DFT results

| Crystal | Symmetry | Method | Cell volume V (Z = 1) [Å³] |
|---|---|---|---|
| GeP4S7 | P-3m1, no. 164 | r²SCAN+rVV10 | 218.3 |